Crystal	Space group	Functional	Remark	Enthalpy of formation [eV per atom]	experimental value
BaLaHf2N4	P4/nmm	r²SCAN	-	-1.61	-
tetragonal CaBe$_2$N$_2$	I4/mcm, No. 140	PBEsol	-	-1.17	-
monoclinic Ca$_2$NiPtO$_6$	C2/m, No. 12	r²SCAN	-	-1.75	-
orthorhombic LaCd	Cmcm, No. 63	HSE06	-	-0.33	-
hexagonal Y$_3$Rh$_2$PdSn$_3$	P$\bar{6}$2m, No. 189	r²SCAN	-	-0.95	-
Hf4Zn3Ga	Pmmm	r²SCAN	-	-0.27	-
tetragonal Cs$_4$SnS$_4$	P4$_2$/nmc, No. 137	r2SCAN+rVV10	-	-1.28	-
cubic CaLaCd$_2$	Fm$\bar{3}$m, No. 225	mBEEF	-	-0.45	-
orthorhombic Sr$_4$La$_4$Sb$_3$As	Amm2, No. 38	HSE06	doubtful: it includes the strain energy of another functional's geometry	-1.01	-
Mn3FeGe2	Ibam	r²SCAN	-	-0.16	-
monoclinic Y$_2$Rh$_2$Zn$_3$	C2/m, No. 12	r²SCAN	-	-0.67	-
orthorhombic LaCoAs$_2$	Cmmm, No. 65	r²SCAN	-	-0.92	-
V6PtNi	Pm-3	PBEsol	-	-0.31	-
α-NiS	P63/mmc	PBEsol	-	-0.39	formation enthalpy -92.8 kJ/mol (NiAs type, 298 K)
orthorhombic Ba$_2$Zn$_4$Si$_3$Ge	Amm2, No. 38	HSE06	-	-0.35	-
monoclinic IrGeAs	P2$_1$/c, No. 14	r2SCAN+rVV10	-	-0.41	-
monoclinic NaTaS$_5$	P2$_1$/c, No. 14	r2SCANh	-	-0.89	-
Cs2AuRhF6	Fm-3m	PBEsol	-	-1.79	-
Nb2CoNi3Si4	C222	vdW-DF-C09	doubtful: it includes the strain energy of another functional's geometry	-0.58	-
monoclinic RbAg$_2$PSe$_3$S	Cm, No. 8	r2SCAN+rVV10	-	-0.49	-
tetragonal Y$_2$ScAlO	P4/mmm, No. 123	r²SCAN	-	-1.50	-
CoNi2Pd2	I4/mmm	MACE-MPA-0 (machine-learned potential)	-	-0.01	-
orthorhombic AgInSe$_2$	-	r2SCAN+rVV10	-	-0.50	AgInSe2 (I-42d): formation enthalpy -241.8 kJ/mol
Zn2Be2SeS3	Pmn21	r²SCAN	-	-1.01	-